Computed values

Ba2SrMgTe4 (P2/m) was studied in DFT-PBEsol, where its unit-cell volume equals 289.8 Å³ and its number of formula units Z equals 1.

Within DFT-r2SCAN, LiY₂Mg₁₀Si (P4/nmm, No. 129) is found to have a unit cell volume (Z = 2) of 640.1 Å³.

HfTiC₂ (R-3m, No. 166) was studied in DFT-r2SCAN, where its unit-cell volume (hexagonal axes) equals 136.0 Å³ and its number of formula units Z equals 3.

Within DFT-r2SCAN, Pb₄SSe₂Te (P3m1, No. 156) is found to have a volume of the unit cell (8 atoms) of 300.6 Å³.

Within r2SCAN+rVV10, BaCaCu₄O₆ (P2₁/m, No. 11) is found to have a conventional cell volume of 329.7 Å³ and a number of formula units Z of 2.

Within TM, BaPtBiO₆ (P312, No. 149) is found to have a conventional cell volume (Z = 1) of 148.3 Å³.

Within DFT-r2SCAN, RaNd₂FeO₅ (I4/mcm, No. 140) is found to have a unit cell volume of 545.4 Å³ and a number of formula units Z of 4.

In₃Al₃N₅P (P3m1, No. 156) was studied in PET-MAD-S 1.6 (machine-learned potential), where its cell volume (Z = 1) equals 172.2 Å³ and its volume per atom equals 14.35 Å³.

Cr₄OsGaC₂ (P-6m2, No. 187) was studied in DFT-r2SCAN, where its volume of the conventional unit cell equals 88.16 Å³, its number of atoms in the cell equals 8 and its volume per atom equals 11.02 Å³.

Within r2SCAN+rVV10, TlCu2TeCl8 (P-1) is found to have a cell volume of 298.6 Å³, a number of formula units Z of 1 and a volume per atom of 24.88 Å³.

Co₄Ti₄Sn₇ (I4/mmm, No. 139) was studied in DFT-PBE, where its unit cell volume (60 atoms) equals 1052 Å³.

Within PET-OMat-S (machine-learned potential), NbB₂ (Cmmm, No. 65) is found to have a unit cell volume of 56.10 Å³, a number of formula units Z of 2 and a volume per atom of 9.349 Å³.

LuCu₃S₃ (R-3, No. 148) was studied in DFT-r2SCAN, where its cell volume V (hexagonal axes) equals 712.3 Å³ and its number of formula units Z equals 6.

Within MACE-MPA-0 (machine-learned potential), Cs₂Rb₂KCuP₂ (R-3m, No. 166) is found to have a volume of the conventional unit cell (hexagonal axes, 24 atoms) of 836.4 Å³.

Within rev-vdW-DF2, TaNbSe₂Te₂ (P3m1, No. 156) is found to have a unit cell volume of 147.5 Å³ and a number of formula units Z of 1.

Ti₂PdRhZn₂In₂ (P-4m2, No. 115) was studied in r2SCAN+rVV10, where its volume of the conventional unit cell (8 atoms) equals 127.3 Å³.

K₂SCl₄IBr (I4, No. 79) was studied in PET-MAD-S 1.6 (machine-learned potential), where its volume of the unit cell (Z = 2) equals 525.7 Å³.

KScSiS4 (P21) was studied in DFT-r2SCAN, where its unit cell volume equals 326.3 Å³, its number of atoms in the cell equals 14 and its volume per atom equals 23.31 Å³.

Pd₂InGa (P4/mmm, No. 123) was studied in TPSS, where its volume of the conventional unit cell equals 64.30 Å³, its number of formula units Z equals 1 and its volume per atom equals 16.07 Å³.

Ca₃N₂ (P-3m1, No. 164) was studied in DFT-r2SCAN, where its unit cell volume equals 85.50 Å³ and its number of atoms in the cell equals 5.

Within PBE+D3, (C₃N₃Cl₃)(Cl₂)₂ (Cm, No. 8) is found to have a cell volume V (Z = 2) of 542.4 Å³.

Within DFT-PBE, CrB-type NbB (Cmcm) is found to have a volume of the unit cell of 91.76 Å³ and a number of atoms in the cell of 8.

MnB₂ (C2/m, No. 12) was studied in DFT-r2SCAN, where its cell volume V equals 90.12 Å³, its number of atoms in the cell equals 12 and its volume per atom equals 7.510 Å³.

Within DFT-r2SCAN, Na2TiTeO6 (Fm-3m) is found to have a unit cell volume (Z = 4) of 451.8 Å³.

Cd₃HgS₂Te₂ (P3m1, No. 156) was studied in Stillinger-Weber (force field), where its volume of the unit cell equals 232.5 Å³ and its number of formula units Z equals 1.

Within DFT-PBEsol, HfTiInAl (P4mm) is found to have a cell volume of 73.34 Å³ and a number of atoms in the cell of 4.

YZn₄Ag (F-43m, No. 216) was studied in DFT-PBEsol, where its unit cell volume equals 399.6 Å³, its number of formula units Z equals 4 and its volume per atom equals 16.65 Å³.

Within DFT (LDA), AlGaPAs (Pm, No. 6) is found to have a unit cell volume of 168.5 Å³ and a number of atoms in the cell of 8.

CuIn₄ (Im-3m, No. 229) was studied in DFT (LDA), where its unit-cell volume equals 227.9 Å³, its number of atoms in the cell equals 10 and its volume per atom equals 22.79 Å³.

Ta₂Nb₂Ir₅ (Immm, No. 71) was studied in DFT-PBEsol, where its volume of the unit cell (18 atoms) equals 280.3 Å³.

Cd4SnS4Te (R3m) was studied in MACE-MPA-0 (machine-learned potential), where its cell volume (hexagonal axes, Z = 3) equals 691.6 Å³.

Ru₃Ge₂ (P-3m1, No. 164) was studied in GAM, where its unit-cell volume (Z = 1) equals 75.59 Å³.